compound & space group & theory & result \\
\hline
α-Li$_2$O & - & PBE+D3(BJ) & cell volume 92.78 Å³; number of atoms in the cell 12; volume per atom 7.732 Å³ \\
monoclinic KHO & P2$_1$, no. 4 & DFT (LDA) & cell volume (6 atoms) 71.79 Å³ \\
tetragonal NbHfPb$_2$O$_6$ & P4/mmm, no. 123 & r2SCAN+rVV10 & cell volume (10 atoms) 136.4 Å³; volume per atom 13.64 Å³ \\
cubic BiLi$_7$O$_2$ & Fd$\bar{3}$m, no. 227 & DFT (r2SCAN) & cell volume (80 atoms) 976.8 Å³ \\
tetragonal InIrCa$_2$N & P4/mmm, no. 123 & DFT (PBEsol) & cell volume (5 atoms) 96.37 Å³ \\
orthorhombic ThCa$_2$Te$_2$S$_2$ & Cmmm, no. 65 & r2SCAN+D3(BJ)-ATM & cell volume 431.1 Å³; number of formula units Z 2; volume per atom 30.79 Å³ \\
orthorhombic Sn$_5$In$_3$Ag$_2$Au$_2$ & Fmm2, no. 42 & hybrid DFT (HSE06) & cell volume (48 atoms) 1194 Å³; volume per atom 24.87 Å³ \\
orthorhombic MoCr$_2$B$_{12}$ & Immm, no. 71 & SevenNet-0 (machine-learned potential) & cell volume 235.1 Å³; number of atoms in the cell 30 \\
triclinic Pb$_3$PO$_4$F$_3$ & P1, no. 1 & SevenNet-0 (machine-learned potential) & cell volume (11 atoms) 219.4 Å³ \\
trigonal WZrSe$_2$Te$_2$ & P$\bar{3}$m1, no. 164 & rev-vdW-DF2 & cell volume (Z = 1) 146.9 Å³ \\
Na4CsI5 & Immm & vdW-DF3-opt1 & cell volume 749.9 Å³; number of formula units Z 2 \\
tetragonal Bi$_2$ScLi$_3$ & I$\bar{4}$2d, no. 122 & DFT (r2SCAN) & cell volume (24 atoms) 619.0 Å³ \\
α-Sn & Fd-3m & DFT (LDA) & cell volume (8 atoms) 269.5 Å³ \\
trigonal Li$_2$BrCl & P3m1, no. 156 & DFT (r2SCAN) & cell volume 90.80 Å³; number of atoms in the cell 4; volume per atom 22.70 Å³ \\
monoclinic AgBr$_4$ & C2/m, no. 12 & r2SCAN+D3(BJ) & cell volume (Z = 4) 676.4 Å³ \\
orthorhombic MnCr$_2$MoB$_4$ & Pmm2, no. 25 & DFT (r2SCAN) & cell volume (Z = 1) 71.36 Å³ \\